Computed values

ScPdSb (P4/nmm); r2SCAN+rVV10; cell volume V 119.8 Å³; number of atoms in the cell 6
CaPdAu6 (I4/mmm); hybrid DFT (HSE06); volume of the conventional unit cell (16 atoms) 289.6 Å³; volume per atom 18.10 Å³
SrMgCu₂P₂ (C2/m, monoclinic); PET-OMAD-S (machine-learned potential); cell volume V (Z = 2) 207.2 Å³
CdHgSeS (Cc, monoclinic); HISS; volume of the unit cell 430.1 Å³; number of atoms in the cell 16
YCrO₄F (C2/m, monoclinic); r2SCAN+U; volume of the unit cell (Z = 4) 418.0 Å³; volume per atom 14.93 Å³
ScGa (P2₁/m, monoclinic); PET-OMat-S (machine-learned potential); volume of the conventional unit cell 80.81 Å³; number of atoms in the cell 4
rock-salt tin selenide; DFT (r2SCAN); volume of the unit cell (8 atoms) 216.9 Å³
Pb₂SSe (R3̄m, rhombohedral); PET-OMat-S (machine-learned potential); volume of the conventional unit cell (hexagonal axes) 342.2 Å³; number of formula units Z 3
ScSCl (Pmmn, orthorhombic); DFT (LDA); unit cell volume 129.6 Å³; number of formula units Z 2
Ti₂InC MAX phase; DFT (PBEsol); volume of the unit cell 117.4 Å³; number of atoms in the cell 8; volume per atom 14.67 Å³
BaSrScFeO6 (F-43m); DFT (r2SCAN); unit cell volume (40 atoms) 496.5 Å³
MgZn₇O₈ (R3m, rhombohedral); PBEsol+D3; unit-cell volume (hexagonal axes) 559.1 Å³; number of formula units Z 3
Mo₃Cr (Immm, orthorhombic); DFT (PBEsol); unit-cell volume 115.0 Å³; number of atoms in the cell 8
tantalum arsenide (TaAs) (I4₁md, tetragonal); SevenNet-0 (machine-learned potential); unit cell volume 141.5 Å³; number of formula units Z 4; volume per atom 17.69 Å³
VNi₃Zn₂ (P4/mmm, tetragonal); DFT (r2SCAN); cell volume V 69.48 Å³; number of formula units Z 1
K₂CoGaF₇ (Imma, orthorhombic); PBE+U; cell volume V 656.5 Å³; number of atoms in the cell 44